DFT results

1. LiB3N (P-3m1): r²SCAN volume 7.9 Å³/atom
2. AlKS2 (P-4m2): GGA-PBEsol (remark: doubtful: the cell is unstable against strain in DFT) elastic constant C11 83.01 GPa, elastic constant C12 5.95 GPa, elastic constant C13 27.99 GPa, elastic constant C33 92.03 GPa, elastic constant C44 -22.85 GPa
3. ordered AlAs0.875Sb0.125 (I-42m): GFN1-xTB (tight binding) (remark: without LO-TO splitting) highest zone-center phonon frequency 376 cm-1
4. ZnAg3F6 (P2_1/c): HSE sizes of the largest moments within atomic spheres (Ag) 0.61 μB
5. Sr2CuNpO6 (C2/m): r2SCAN+U volume 13.8 Å³/atom
6. Rb4HCl3 (Cmmm): LDA (remark: without LO-TO splitting) highest zone-center phonon frequency 499 cm-1
7. Au2Rb3CsHCl (Pm): r²SCAN volume 38.5 Å³/atom
8. cadmium indium selenide (I-42m), conduction electrons: r2SCAN+SOC Seebeck coefficient at 600 K (doping 1e+18 per cm³) -334 μV/K, Seebeck coefficient at 600 K (doping 1e+19 per cm³) -156 μV/K, Seebeck coefficient at 600 K (doping 1e+20 per cm³) -51 μV/K
9. WCs2Se4 (Pnma), (010) surface plane: r2SCAN+rVV10 surface energy 0.24 J/m2
10. CrPt6Cu (Fm-3m): r²SCAN shear modulus 89.8 GPa, Young's modulus 240 GPa, Poisson ratio 0.33, density 18.2 g/cm³, hydrostatic bulk modulus 240 GPa, universal anisotropy index 0.30
11. NbTa6 (C2/m): SevenNet-l3i5 (machine-learned potential) volume 18.3 Å³/atom
12. In2IrLi (Fm-3m): r²SCAN shear modulus 42.5 GPa, Young's modulus 114 GPa, Poisson ratio 0.34, density 10.5 g/cm³, hydrostatic bulk modulus 118 GPa, universal anisotropy index 3.1
13. amorphous Ge19Te47Se34: r2SCAN+rVV10 (remark: a learned potential made the glass) static dielectric constant 26.7
14. HgCd7Te8 (F-43m), interstitial Te: r2SCAN+rVV10 with HSE06 band edges unpaired electrons (charge +2) 0.00, unpaired electrons (charge +1) 1, unpaired electrons (charge 0) 0.00
15. LiMgPtO4 (Imma): r²SCAN sizes of spin moments (with spin-orbit coupling, Pt) 0.29 μB, net spin moment (with spin-orbit coupling) 0.93 μB per formula unit
16. Ga2Pd3Ni (Ibam): r²SCAN mean Bader charge (Ni) -0.10 e, mean Bader charge (Pd) -0.33 e, mean Bader charge (Ga) 0.55 e
17. Bi2Ge2Se5 (P-3m1), Se vacancy, site 2d at 1/3 2/3 0.41: r2SCAN+rVV10 with HSE06 band edges (remark: further charges may be stable; By its imaginary polar vibration the perfect crystal would distort at 0 K, and these numbers are for the undistorted form) emission width at 300 K (hole capture at charge +1) 0.25 eV
18. LiCa3CoO6 (R-3c): r²SCAN shear modulus 62 GPa, Young's modulus 160 GPa
19. Tl2Ra2Ca3Cu4O12 (I4/mmm): r2SCAN+U net magnetic moment 0.00 μB/atom
20. C6H7K2NO9S (P-1): r2SCAN+rVV10 energy above hull 279 meV/atom, cohesive energy 4.63 eV/atom, density 1.95 g/cm³
21. MgPdF6 (0001) covered by Bi4Se3 (0001): r2SCAN+rVV10 with HSE06 band edges (remark: this method failed a lab check: a barrier's change between two metals on one substrate) electron barrier 0.53 eV, hole barrier 3.71 eV
22. Cu2BaO2 (I4_1/amd), neutral Cu vacancy defect, Cu-rich: r²SCAN formation energy 1.10 eV
23. InCo5La12 (Immm): r²SCAN plasma frequency 1.75 eV, rms Fermi velocity 2.29 ×10⁵ m/s, resistivity times mean free path 39.7 ×10⁻¹⁶ Ω m², lowest plasma frequency 1.61 eV, highest plasma frequency 1.95 eV, resistivity times mean free path along best axis 32.1 ×10⁻¹⁶ Ω m²
24. Ir6VTi (P-6m2), at 10 GPa: PBEsol+DMFT largest lasting moment of a d shell in the paramagnet 0.105 μB, largest instantaneous moment of a d shell 1.818 μB, mass enhancement of the quasiparticles 1.041